{"formula": "MgCN2", "sg": "R-3m", "xc": "GGA-PBEsol", "volume of the conventional unit cell (hexagonal axes) [Å³]": 129.9, "number of atoms in the cell": 12}
{"formula": "CsCr3As3", "sg": "P21/m", "xc": "r2SCAN+rVV10", "volume of the conventional unit cell [Å³]": 343.0, "number of atoms in the cell": 14, "volume per atom [Å³]": 24.50}
{"formula": "Y3Ga7", "sg": "Cmmm", "xc": "PET-MAD-S 1.6 (machine-learned potential)", "volume of the conventional unit cell [Å³]": 408.3, "number of atoms in the cell": 20}
{"formula": "CuInI3Br", "sg": "P1", "xc": "r2SCAN+rVV10", "volume of the conventional unit cell (Z = 1) [Å³]": 213.7, "volume per atom [Å³]": 35.62}
{"formula": "NaFeCr4S8", "sg": "F-43m", "xc": "r²SCAN", "volume of the conventional unit cell (Z = 4) [Å³]": 1048}
{"formula": "B2 PbSe", "xc": "LDA", "volume of the conventional unit cell [Å³]": 49.10, "number of formula units Z": 1}
{"formula": "SrY6Te8", "sg": "Fm-3m", "xc": "r2SCAN+rVV10", "volume of the conventional unit cell [Å³]": 1862, "number of atoms in the cell": 60}
{"formula": "AlBi2Se4", "sg": "Pbam", "xc": "r²SCAN", "volume of the conventional unit cell (Z = 2) [Å³]": 372.1}